DFT results

Na₂BiCuBr₆ (R3) | r2SCAN+rVV10, for one domain at 0 K | unsigned longitudinal piezoelectric modulus d in the c direction: 15.6 pC/N
MgS (F4̄3m) | r2SCAN+rVV10, for one domain at 0 K | unsigned longitudinal piezoelectric modulus d in the c direction: 0.0 pC/N
CaNH (R3m) | PBEsol, for one domain at 0 K | unsigned longitudinal piezoelectric modulus d in the c direction: 6.7 pC/N
LiNbMoO₆ (R3) | r2SCAN, for one domain at 0 K | unsigned longitudinal piezoelectric modulus d in the c direction: 8.9 pC/N
Li2Ge2O5 (Ccc2) | r2SCAN, for one domain at 0 K | unsigned longitudinal piezoelectric modulus d in the c direction: 7.3 pC/N
Rb₄Ta₃SbO₁₂ (R3m) | r2SCAN, for one domain at 0 K | unsigned longitudinal piezoelectric modulus d in the c direction: 10.2 pC/N